With DFT (r2SCAN), we obtain for RuRhP (space group Pnma) a cell volume V (12 atoms) of 159.2 Å³ and a volume per atom of 13.27 Å³.
With DFT (r2SCAN), we obtain for SrAgAs (space group P-6m2, #187) a unit cell volume (3 atoms) of 76.02 Å³.
Calculations on Sr2PtGa (space group R3m, #160) with optB86b-vdW yield a unit cell volume (hexagonal axes, 12 atoms) of 393.8 Å³.
With DFT (r2SCAN), we obtain for Ni2CuIn (space group I-4m2, #119) a unit-cell volume of 103.5 Å³ and a number of formula units Z of 2.
Calculations on ZnNi3F8 (space group R-3, #148) with r²SCAN+U yield a volume of the conventional unit cell (hexagonal axes, Z = 3) of 368.6 Å³.
Calculations on Cu2SnO2 (space group P21/c) with DFT (r2SCAN) yield a cell volume of 274.8 Å³, a number of atoms in the cell of 20 and a volume per atom of 13.74 Å³.
Calculations on Ca3MgIn4 (space group P4/mmm) with MACE-MPA-0 (machine-learned potential) yield a unit cell volume (8 atoms) of 221.3 Å³ and a volume per atom of 27.66 Å³.
With DFT (r2SCAN), we obtain for LuScC3N6 (space group Cm) a volume of the conventional unit cell of 254.1 Å³, a number of atoms in the cell of 22 and a volume per atom of 11.55 Å³.